{"formula": "Ga3 Pd2 Sc3 Si1", "sg": "P-62m", "xc": "PET-OMAD-S (machine-learned potential)", "unit-cell volume [Å³]": 152.3, "number of formula units Z": 1}
{"formula": "Cd3 Se2 Sn1 Te2", "sg": "P4mm", "xc": "rev-vdW-DF2", "cell volume V (8 atoms) [Å³]": 213.0}
{"formula": "V3PdC", "sg": "C2/m", "xc": "r²SCAN", "unit cell volume [Å³]": 246.4, "number of formula units Z": 4, "volume per atom [Å³]": 12.32}
{"formula": "Os2 Ta1", "sg": "I4₁/amd", "xc": "PBEsol", "volume of the conventional unit cell (Z = 8) [Å³]": 362.4, "volume per atom [Å³]": 15.10}
{"formula": "Al1 Co1 Fe1 Ga1 Ni2 Ti2", "sg": "Pmm2", "xc": "SevenNet-0 (machine-learned potential)", "cell volume [Å³]": 100.2, "number of atoms in the cell": 8}
{"formula": "Mn1 Pd1 Rh1 Sn1", "sg": "I-4m2", "xc": "r²SCAN", "volume of the unit cell [Å³]": 126.2, "number of formula units Z": 2}
{"formula": "RuPdNiSi6", "sg": "I4mm", "xc": "PBE", "volume of the conventional unit cell (Z = 2) [Å³]": 268.1}
{"formula": "Nb3 O8 W1", "sg": "Immm", "xc": "PET-OMat-S (machine-learned potential)", "conventional cell volume [Å³]": 296.6, "number of formula units Z": 2, "volume per atom [Å³]": 12.36}
{"formula": "2H-VSe₂", "sg": "P6₃/mmc", "xc": "r²SCAN+D3(BJ)-ATM", "conventional cell volume (6 atoms) [Å³]": 123.4}
{"formula": "Cu1 Ge1", "sg": "P6₃/mmc", "xc": "r²SCAN", "unit cell volume [Å³]": 61.00, "number of atoms in the cell": 4}
{"formula": "Ba2 Ga1 La1 O5", "sg": "P2₁/c", "xc": "r²SCAN", "cell volume (Z = 4) [Å³]": 627.1, "volume per atom [Å³]": 17.42}
{"formula": "In1 K2 O4 Tl1", "sg": "P2/m", "xc": "LDA", "unit cell volume (8 atoms) [Å³]": 116.4}
{"formula": "O3 Sn1 Zn1", "sg": "R-3c", "xc": "PBEsol+U", "conventional cell volume (hexagonal axes, Z = 6) [Å³]": 336.2}
{"formula": "Sm11Rh4Hg9", "sg": "Cmmm", "xc": "r²SCAN", "unit cell volume (Z = 2) [Å³]": 1175, "volume per atom [Å³]": 24.47}
{"formula": "MgZnGe2O4", "sg": "Cm", "xc": "MACE-MPA-0 (machine-learned potential)", "unit cell volume [Å³]": 432.9, "number of atoms in the cell": 32}
{"formula": "Au1 La1 Zn1", "sg": "Pnma", "xc": "PBE", "cell volume (Z = 4) [Å³]": 278.4, "volume per atom [Å³]": 23.20}
{"formula": "Ag1 Ca2 N1", "sg": "Cmcm", "xc": "SG4", "unit cell volume (Z = 4) [Å³]": 316.3}
{"formula": "Ni3Zn2Sn2", "sg": "R3m", "xc": "r²SCAN", "unit-cell volume (hexagonal axes) [Å³]": 311.6, "number of formula units Z": 3, "volume per atom [Å³]": 14.84}
{"formula": "Mg3ZrCu8", "sg": "P3m1", "xc": "r²SCAN", "unit cell volume (Z = 1) [Å³]": 169.6, "volume per atom [Å³]": 14.13}
{"formula": "FeCo4Ni", "sg": "P6/mmm", "xc": "r²SCAN", "volume of the unit cell (6 atoms) [Å³]": 66.38, "volume per atom [Å³]": 11.06}
{"formula": "Fe1 Ge2", "sg": "P4₂/mnm", "xc": "PBEsol", "unit cell volume (Z = 2) [Å³]": 97.19}
{"formula": "Ga1 La2 Sn2", "sg": "Pmc2₁", "xc": "r²SCAN", "unit cell volume (Z = 2) [Å³]": 293.0}
{"formula": "Fe1 O3 Rb3", "sg": "P6₃/m", "xc": "r²SCAN", "conventional cell volume (14 atoms) [Å³]": 326.8}
{"formula": "Cu2 S1", "sg": "Pn-3m", "xc": "PET-OMAD-S+D3(BJ) (machine-learned potential)", "cell volume [Å³]": 112.0, "number of formula units Z": 2}
{"formula": "Ba1 O6 Sr1 Zr2", "sg": "Imm2", "xc": "r²SCAN", "cell volume [Å³]": 288.5, "number of atoms in the cell": 20}
{"formula": "Hf1 Sc2", "sg": "Cmcm", "xc": "r²SCAN", "cell volume [Å³]": 284.0, "number of formula units Z": 4}
{"formula": "O6 Pb2 Sn1 Zr1", "sg": "Pmm2", "xc": "HSE06", "volume of the conventional unit cell [Å³]": 141.4, "number of atoms in the cell": 10}
{"formula": "Bi1 Na2 Se2 Te2 Y1", "sg": "P2/m", "xc": "r²SCAN", "unit cell volume [Å³]": 237.2, "number of atoms in the cell": 8}
{"formula": "Ni", "sg": "Fm-3m", "xc": "PBE", "unit-cell volume [Å³]": 43.52, "number of atoms in the cell": 4, "volume per atom [Å³]": 10.88}
{"formula": "ZrCr6AlSn5", "sg": "P-6m2", "xc": "PBE", "conventional cell volume [Å³]": 217.6, "number of formula units Z": 1}
{"formula": "P2 S3", "sg": "C2/m", "xc": "r²SCAN+rVV10", "conventional cell volume (Z = 4) [Å³]": 404.4, "volume per atom [Å³]": 20.22}
{"formula": "Mg1 Te1", "sg": "P4/nmm", "xc": "MACE-MPA-0+D3(BJ) (machine-learned potential)", "remark": "doubtful: it relaxed to a cell whose proportions differ from the given one's by over 8%", "unit cell volume [Å³]": 117.3, "number of atoms in the cell": 4, "volume per atom [Å³]": 29.32}